Simulation summary

According to HSE06 with spin–orbit coupling, AlPSb (Sb fraction 0.625)/GaPSb (Sb fraction 0.75) grown on GaSb(001) has an E$_c$(GaP$_{0.25}$Sb$_{0.75}$) - E$_c$(AlP$_{0.375}$Sb$_{0.625}$) of -0.223 eV, an E$_v$(AlP$_{0.375}$Sb$_{0.625}$) - E$_v$(GaP$_{0.25}$Sb$_{0.75}$) of -0.499 eV, a computed E$_g$(AlP$_{0.375}$Sb$_{0.625}$) of 1.12 eV and a computed E$_g$(GaP$_{0.25}$Sb$_{0.75}$) of 0.399 eV.

At the r2SCAN level, orthorhombic Ir$_2$Ta$_3$Zr$_3$ (Pmm2, #25) shows a density of 13.70 g/cm3, a ⟨d$_{NN}$⟩ of 2.680 Å, an a-axis lattice constant of 5.248 Å, a lattice parameter b of 5.254 Å, a unit cell dimension c of 5.279 Å and an average of the 14 shortest interatomic distances from the Ta site of 3.053 Å.

According to r²SCAN+U, monoclinic Ag$_2$CoF$_6$Mg (P2$_1$/c, #14) has a mean Bader effective charge Q$_B$ of Ag of 0.79 e, a mean Bader effective charge Q$_B$ of Mg of 1.79 e, a mean Bader effective charge Q$_B$ of Co of 1.55 e and a mean Bader effective charge Q$_B$ of F of -0.82 e.

At the r²SCAN with HSE06 band edges level, Mg on Y's site in YBO2Se (Cmc21) (remark: further charges may be stable) shows a transition level ε(0/-1) measured from the VBM of 0.91 eV and a transition level ε(0/-1) measured down from the CBM of 2.37 eV.

According to r²SCAN+rVV10, monoclinic NiSb$_2$Sr$_2$ (C2/m, #12) has a computed band gap with SOC of 0.00 eV.

At the HSE06 with spin–orbit coupling level, monoclinic OsPS (P2$_1$/c, #14) shows a 900 K intrinsic carrier concentration of 2.4e+16 cm^-3.

According to r²SCAN+U+rVV10, monoclinic Br$_2$Cl$_4$Tl$_2$V (C2/m, #12) has a Tl phonon band center of 35 cm^-1, a V phonon band center of 232 cm^-1, a Br phonon band center of 104 cm^-1 and a Cl phonon band center of 165 cm^-1.

At the r2SCAN level, hexagonal Ge$_2$NiSc$_6$ (P-62m, #189) shows a mean Bader effective charge Q$_B$ of Sc of 1.31 e, a mean Bader effective charge Q$_B$ of Ni of -3.09 e and a mean Bader effective charge Q$_B$ of Ge of -2.38 e.

At the PBEsol level, triclinic MnPd$_4$ (P-1, #2) (uniaxial strain ε = +1% along [010]) shows a V/N of 14.4 Å^3/atom.

According to r2SCAN, tetragonal N$_{11}$Si$_6$Sm$_3$ (P4bm, #100) has an energy separation ΔE to the next valence band of 0.13 eV.

At the r2SCAN level, tetragonal CGaSc$_2$Y (P4/mmm, #123) shows a V$_{zz}$ at the Y nucleus of -19.3 ×10²¹ V/m², an asymmetry parameter of the electric field gradient at Y of 0.00, a V$_{zz}$ at the Sc nucleus of -11.9 ×10²¹ V/m², an asymmetry parameter of the electric field gradient at Sc of 0.01, a magnitude of e²qQ/h at the Sc site of 63.5 MHz and a Sc NQR frequency ν$_{NQR}$ (highest line) of 13.6 MHz.

At the r²SCAN+rVV10 level, orthorhombic AuClF$_3$P (Pnma, #62) shows an E$_f$ of -1.90 eV per atom.